With r2SCAN, we obtain for hexagonal PtLaGe in P-6m2 a magnetic moment per formula unit of 0.00 μB.
With r²SCANh, we obtain for EuCd2P2 in P-3m1 a magnetic moment per formula unit of 7.0 μB.
Calculations on tetragonal CoCu4S4 in I-42m with r2SCAN yield a magnetic moment per formula unit of 0.00 μB.
With r2SCAN, we obtain for tetragonal Ag6SiO8S in I41/amd a net moment per formula unit of 0.00 μB.
Calculations on monoclinic GaYLaN3 in C2/c with r²SCAN+rVV10 yield a magnetic moment of 0.00 μB/formula unit.
With r2SCAN, we obtain for orthorhombic VMgO3 in Cmcm (remark: other calculations of this phase find no net moment) a net magnetic moment of 1.0 μB/formula unit.
Calculations on orthorhombic Fe3SiO in Cmcm with HISS (remark: another spin order may be lower) yield a magnetic moment of 9.52 μB/formula unit.
Calculations on LiFeSi2O6 in C2/c with r²SCAN+U yield a magnetic moment of 0.00 μB/formula unit.